First-principles data

[PET-OMat-S (machine-learned potential)] TaMnGe4 [C2/m]: cell volume V = 184.3 Å³, number of atoms in the cell = 12
[r2SCAN meta-GGA] Pb4Nb2O9 [#164]: cell volume V = 239.0 Å³, number of atoms in the cell = 15
[r2SCAN meta-GGA] Zr2Mo2C3Si [#186]: cell volume V = 206.0 Å³, number of atoms in the cell = 16
[r2SCAN meta-GGA] Sn4As2Te [R-3m]: cell volume V (hexagonal axes, Z = 3) = 576.2 Å³
[SevenNet-0+D3(BJ) (machine-learned potential)] SiSSe [#12]: cell volume V = 302.2 Å³, number of atoms in the cell = 12, volume per atom = 25.18 Å³
[DFT (PBE)] GdTiC2 [#166]: cell volume V (hexagonal axes, Z = 3) = 157.9 Å³, volume per atom = 13.16 Å³
[r2SCAN meta-GGA] CaSnN2 [#33]: cell volume V = 263.8 Å³, number of formula units Z = 4
[r2SCAN meta-GGA] NiHgC6N6 [#225]: cell volume V = 1260 Å³, number of atoms in the cell = 56